Computed values

Q: What does r²SCAN+U give for tetragonal Ba₂CeNbO₆ in I4/m?
A: The energy above hull is 0.0 meV/atom and the density is 6.28 g/cm³.